[r2SCAN meta-GGA] VO (space group P4/nmm), neutral H interstitial, 32-atom cell: maximum displacement of a host atom from its unrelaxed position = 0.526 Å
[DFT (PBEsol)] SnCuGd₃S₇ (space group #173), neutral sulfur vacancy (VS) (site 1 of 3), 24-atom cell: maximum displacement of a host atom from its unrelaxed position = 0.391 Å
[HSE06 hybrid DFT] SnCsFBr₂ (space group #2), neutral bromine self-interstitial (Brᵢ), 30-atom cell: maximum displacement of a host atom from its unrelaxed position = 0.878 Å
[r2SCAN meta-GGA] TlAlMo2O8 (space group P-3m1), neutral Ar interstitial, 36-atom cell: maximum displacement of a host atom from its unrelaxed position = 0.108 Å